DFT results

tetragonal Co4ScBaP4 (P4/mmm) | DFT (r2SCAN) | energy above hull: 22 meV/atom | cohesive energy: 4.76 eV/atom | states at Fermi level: 0.45 per eV per atom | unenhanced Sommerfeld coefficient: 10.5 mJ/(mol K²) | density: 5.91 g/cm³
tetragonal In6Rh (P4/mmm), constrained to the NiIn6 lattice | PBEsol+DMFT | electronic heat capacity coefficient γ: 8.750 mJ/(mol K²)